Simulation summary

AgNi(SO4)2 (P-1) by r²SCAN+U -> energy above the hull (EAH) 44 meV/atom, D_calc 3.97 g/cm³
MnRhZn6 (P-6m2) by r2SCAN -> ρλ figure of merit along the worst transport axis 18.1 ×10⁻¹⁶ Ω m², current spin polarisation P 70 %
TiPd5 (Cmmm) by mBEEF -> formation energy from the elements -0.5 eV per atom
C16H20AuN4NaO4S6 (P-1) by r²SCAN+rVV10 -> average Bader volume of Na 8.2 Å3, average Bader volume of Au 23.3 Å3, average Bader volume of C 9.7 Å3, average Bader volume of O 15.8 Å3, average Bader volume of N 16.0 Å3, average Bader volume of H 5.8 Å3
SrBiO2Cl (Cmcm) by r2SCAN -> energy above the hull (EAH) 0.0 meV/atom, E_coh 4.44 eV per atom, D_calc 6.03 g/cm³, SOC-corrected formation energy -2.153 eV per atom
CsNaSrCl4 (P21/m) by r²SCAN+rVV10 -> formation energy from the elements -2.5 eV per atom
YCu11Al (C2/m) by r2SCAN -> formation energy from the elements -0.1 eV per atom
Sr2HoMoO6 (P21/c) by r²SCAN+U -> average Bader volume of Sr 16.4 Å3, average Bader volume of Ho 12.6 Å3, average Bader volume of Mo 9.2 Å3, average Bader volume of O 13.9 Å3
DyNiGe2 (Immm) by r2SCAN -> volume-specific absorption cross-section σ_abs/V of a small sphere in H₂O (400–700 nm) 14 μm²/μm³, volume-specific absorption cross-section σ_abs/V of a small sphere in H₂O (700–1350 nm) 5.7 μm²/μm³
CaNi7O12 (Im-3) by r²SCAN+U -> magnetization 0.38 T, degree of spin polarisation at the Fermi energy 100 %
NbP2 (C2/m), (010) surface, 4.9 Å film by r2SCAN -> mean distance to the closest neighbouring atom 2.380 angstrom, slab thickness between the outermost nuclei 3.326 angstrom, separation of the closest pair of atoms 2.141 angstrom
La2MgRuC (P4/mmm) by r2SCAN -> volume per atom 23 Å³/atom
Sr4As2Te (Fd-3m) by r²SCAN+rVV10 -> mean vibrational wavenumber of the Sr sublattice 109 cm-1, mean vibrational wavenumber of the As sublattice 130 cm-1, mean vibrational wavenumber of the Te sublattice 77 cm-1
PdIn2 (I4/mcm), -1.6% (100) biaxial strain by optB88-vdW -> D(E) averaged from about 0.2 eV below to about 0.2 eV above EF 0.388 states/eV per atom
Pt3Pd4 (R3) by PBEsol+DMFT -> maximum long-time d-shell magnetic moment in the paramagnetic phase 0.090 Bohr magnetons, largest instantaneous d-electron local moment 0.766 Bohr magnetons, quasiparticle mass enhancement 1.080
Ba4Nd2Cu2O9 (P-4n2) by r2SCAN -> non-4f contribution to the total magnetic moment 0.00 μB per formula unit